Calculated properties

Formula & Symmetry & System & Functional & Result \\
\hline
Np₂MnN₃ & #71 & - & r2SCAN & number of electrons in occupied 2p states per N atom 3.9; barycentre of the filled part of the N 2p band referenced to the Fermi energy -3.93 eV \\
cubic perovskite lanthanum gallate & - & - & vdW-DF-C09 & formation energy per atom -3.0 eV atom⁻¹ \\
ordered AgIn₀.₅Ga₀.₅Te₂ & #82 & (110) surface & r2SCAN & surface formation energy 0.5 J/m2 \\
SnSi₃CGe₃ & #25 & - & HSE06 & calculated E_gap 0.6 eV \\